DFT results

We ran PBEsol on Ba4InGa5Si2 (Imm2, no. 44) and found that its volume of the unit cell is 667.3 Å³ and its number of formula units Z is 2. We ran PET-OMAD-S (machine-learned potential) on Sn3PbGe2Si2 (Fmm2, no. 42) and found that its volume of the conventional unit cell is 902.5 Å³ and its number of formula units Z is 4. When spinel CdAl2O4 (Fd-3m) is calculated with r2SCAN+rVV10, the unit-cell volume (Z = 8) is 583.8 Å³. We ran PBE+D3(BJ) on CuO (P42/mmc, no. 131) and found that its conventional cell volume (4 atoms) is 43.79 Å³ and its volume per atom is 10.95 Å³. When GaAlSb2 (C2/m, no. 12) is calculated with PBE, the unit cell volume is 191.0 Å³ and the number of formula units Z is 2. When Bi4Te2Se (R-3m, no. 166) is calculated with PBEsol, the unit cell volume (hexagonal axes) is 678.2 Å³ and the number of formula units Z is 3. We ran r2SCAN on SrCu3Ge2 (C2/m) and found that its volume of the conventional unit cell (24 atoms) is 424.1 Å³. When Sc4Mn4Si7 (I4/mmm, no. 139) is calculated with r2SCAN, the cell volume V is 896.4 Å³, the number of atoms in the cell is 60 and the volume per atom is 14.94 Å³. We ran LDA on MgSiO3 post-perovskite and found that its volume of the conventional unit cell (Z = 4) is 159.3 Å³. When TiSnSi2O8 (P3m1) is calculated with PBEsol, the cell volume is 257.9 Å³ and the number of formula units Z is 1. We ran LDA on ordered Mg0.5Cd0.5Se (P3m1, no. 156) and found that its unit cell volume (4 atoms) is 105.5 Å³. When Mn2AlNbS6 (R3) is calculated with PBE, the unit-cell volume (hexagonal axes) is 543.8 Å³ and the number of formula units Z is 3. When CdCN2 (R-3m) is calculated with r2SCANh, the unit cell volume (hexagonal axes) is 157.8 Å³ and the number of atoms in the cell is 12. We ran r2SCAN on La2Ir3CuGa4 (P-4m2, no. 115) and found that its unit cell volume is 188.4 Å³ and its number of atoms in the cell is 10. We ran PBEsol on BaTa2Se2S4 (Cm, no. 8) and found that its unit cell volume is 488.6 Å³, its number of atoms in the cell is 18 and its volume per atom is 27.14 Å³. When Ir6Sn2GeB6 (Fmmm, no. 69) is calculated with PBEsol, the volume of the unit cell is 743.0 Å³ and the number of formula units Z is 4. We ran PBEsol on HfFeGa5 (P4/mmm, no. 123) and found that its volume of the conventional unit cell (Z = 1) is 110.1 Å³. When TiSiO4 (I-4m2, no. 119) is calculated with MACE-MPA-0 (machine-learned potential), the conventional cell volume is 124.0 Å³ and the number of formula units Z is 2. We ran r2SCAN+U+rVV10 on MnRuCl6 (R3, no. 146) and found that its volume of the unit cell (hexagonal axes) is 559.2 Å³ and its number of formula units Z is 3. When MoNbN2 (P321, no. 150) is calculated with MACE-MPA-0 (machine-learned potential), the cell volume is 133.6 Å³ and the number of formula units Z is 3. When Sc2NbB4 (Imm2, no. 44) is calculated with r2SCAN+rVV10, the volume of the conventional unit cell (Z = 2) is 157.2 Å³. We ran PBE on SiSe2 (I-42d) and found that its volume of the conventional unit cell is 329.3 Å³ and its number of formula units Z is 4. When CdSn4Se5 (I4/m, no. 87) is calculated with SevenNet-l3i5 (machine-learned potential), the cell volume is 538.8 Å³ and the number of formula units Z is 2. When NbPtAg4 (F-43m, no. 216) is calculated with HSE06, the unit cell volume is 412.5 Å³, the number of formula units Z is 4 and the volume per atom is 17.19 Å³.